Calculated properties

Ga2 Pt4 Sc1 Y1 (space group P-6m2); DFT-r2SCAN; E_above_hull 20 meV per atom; crystal binding energy relative to isolated atoms 5.68 eV atom⁻¹; DOS at E_F 0.50 per eV per atom; unrenormalized Sommerfeld coefficient γ_0 9.36 mJ/(mol K²); mass per unit volume 12.24 g/cm^3; heat of formation with spin-orbit effects included -1.087 eV atom⁻¹
C1 Mo1 Si2 W1 Y2 (space group Cm); DFT-r2SCAN; E_above_hull 0.0 meV per atom; crystal binding energy relative to isolated atoms 6.18 eV atom⁻¹; DOS at E_F 0.25 per eV per atom; unrenormalized Sommerfeld coefficient γ_0 4.13 mJ/(mol K²); mass per unit volume 7.10 g/cm^3; heat of formation with spin-orbit effects included -0.632 eV atom⁻¹
ScMg3Zr3 (space group P63/m); DFT-r2SCAN; E_above_hull 75 meV per atom; crystal binding energy relative to isolated atoms 3.71 eV atom⁻¹; DOS at E_F 0.83 per eV per atom; unrenormalized Sommerfeld coefficient γ_0 13.65 mJ/(mol K²); mass per unit volume 4.07 g/cm^3
Ag4 Pd3 Pt1 (space group Immm); DFT-r2SCAN; E_above_hull 48 meV per atom; crystal binding energy relative to isolated atoms 3.71 eV atom⁻¹; DOS at E_F 0.47 per eV per atom; unrenormalized Sommerfeld coefficient γ_0 8.80 mJ/(mol K²); mass per unit volume 12.18 g/cm^3; heat of formation with spin-orbit effects included -0.025 eV atom⁻¹